Computed values

AuCd-type MoIr, uniaxially strained by -3% along [001] | DFT (r2SCAN) | frequency of the lowest Γ-point optical mode (negative values denote imaginary frequencies): 76.28 cm⁻¹